Simulation summary

We ran DFT (r2SCAN) on cubic YCu3Ni4O12 (#204) and found that its unit cell volume (40 atoms) is 366.0 Å³.

When orthorhombic SrFe2As2 (#69) is calculated with DFT (PBEsol), the volume of the unit cell is 347.2 Å³ and the number of atoms in the cell is 20.

When hexagonal In3O (#182) is calculated with DFT (PBEsol), the unit-cell volume is 164.2 Å³, the number of atoms in the cell is 8 and the volume per atom is 20.53 Å³.

We ran DFT (LDA) on PtBiSe (P213) and found that its unit cell volume (12 atoms) is 261.4 Å³.

When CaZrMn2Co2 (Imm2) is calculated with DFT (PBEsol), the unit-cell volume (Z = 2) is 172.3 Å³.

When C2As2F12N2Te4 (P21/c) is calculated with BEEF-vdW, the volume of the conventional unit cell (Z = 2) is 903.0 Å³.

We ran DFT (PBE) on orthorhombic Ru3Os (#44) and found that its unit cell volume is 111.1 Å³, its number of atoms in the cell is 8 and its volume per atom is 13.89 Å³.

We ran DFT (PBE) on tetragonal CsCaAl6Si2 (#123) and found that its volume of the unit cell is 241.2 Å³ and its number of formula units Z is 1.

We ran CHGNet 0.3.0+D3(BJ) (machine-learned potential) on tetragonal NaKMnF4 (#107) and found that its conventional cell volume is 222.4 Å³ and its number of atoms in the cell is 14.

We ran DFT (LDA) on tetragonal CaCoNiGe2 (#119) (remark: doubtful) and found that its unit cell volume (10 atoms) is 152.7 Å³.

When orthorhombic CuNiAgIn (#25) is calculated with DFT (PBEsol), the conventional cell volume is 116.1 Å³, the number of formula units Z is 2 and the volume per atom is 14.52 Å³.

We ran SevenNet-l3i5+D3(BJ) (machine-learned potential) on monoclinic Sc4YN5 (#12) and found that its unit-cell volume (Z = 2) is 237.8 Å³.

When monoclinic Cs15SrTa8I48 (#5) is calculated with r²SCAN+rVV10, the unit cell volume is 6025 Å³ and the number of atoms in the cell is 144.

When InN (F-43m) is calculated with DFT (PBEsol), the volume of the conventional unit cell (8 atoms) is 123.5 Å³ and the volume per atom is 15.43 Å³.

We ran SevenNet-0 (machine-learned potential) on zinc-blende CdSe (F-43m) and found that its unit cell volume is 239.7 Å³ and its number of atoms in the cell is 8.

When tetragonal Mg16HfSn15P32 (#82) is calculated with r²SCANh, the cell volume is 3185 Å³ and the number of atoms in the cell is 128.